According to r²SCAN, ordered SnAs0.5P0.5 in #166 has an average Bader volume per Sn atom of 20.7 Å3, an average Bader volume per As atom of 25.2 Å3 and an average Bader volume per P atom of 23.6 Å3. At the PET-MAD-S 1.6 (machine-learned potential) level, MgGa2Se4 in I-4 shows a minimum optical phonon frequency ω_min at the Γ point (imaginary modes negative) of 82.65 cm^-1, an orientation-averaged phonon thermal conductivity at 300 K of 7.516 W/m·K, a κL perpendicular to c at 300 K of 6.579 W/m·K, a lattice thermal conductivity κL along c at 300 K of 9.391 W/m·K and an average lattice thermal conductivity of the isotopically pure crystal at 300 K of 7.760 W/m·K. At the r²SCAN level, Fe3Ru3Ag in P6/mmm shows a calculated Eg of 0.0 eV. At the r²SCAN level, ordered CaGa1.5Al0.5 in #8 shows a closest Ga–Al contact distance of 2.63 Å, a minimum Ga–Ga interatomic distance of 2.63 Å and a closest Ca–Ga contact distance of 3.06 Å. According to r²SCAN, A-site-ordered perovskite CaCu3Ru4O12 has a √⟨u²⟩ per Cartesian component for Ca at 298 K of 0.092 Å, a √⟨u²⟩ per Cartesian component for Cu at 298 K of 0.062 Å, a √⟨u²⟩ per Cartesian component for Ru at 298 K of 0.050 Å and a √⟨u²⟩ per Cartesian component for O at 298 K of 0.078 Å. At the r²SCAN level, Cs2CuNbTe4 in #70 shows a magnetic moment per atom of 0.0 μ_B/atom. According to LAK, ordered Hf0.5Zr0.5S1.5Te0.5 in #156 (remark: doubtful: it includes the strain energy of another functional's geometry) has a formation energy from the elements of -1.6 eV/atom. At the r²SCAN level, Y8Ge5Sb in #82 shows a bulk modulus K of 70 GPa. According to r²SCAN, Zn3SnS2F6 in P-3m1 has an average Zn Bader charge of 1.15 e, an average Sn Bader charge of 2.83 e, an average S Bader charge of -0.81 e and an average F Bader charge of -0.78 e. At the r²SCAN level, Ba2EuPoO6 in #12 shows a density of states at the Fermi level with spin-orbit coupling of 0.20 per eV per atom. According to r²SCAN, Sr2Cu3O4Br2 in #139 (T = 600 K) has a phonon frequency below which 50% of the heat is carried of 67 cm^-1 and a phonon frequency below which 90% of the heat is carried of 291 cm^-1. At the HSE level, Ta2Ru3Rh3 in #6 shows a formation energy from the elements of -0.5 eV/atom.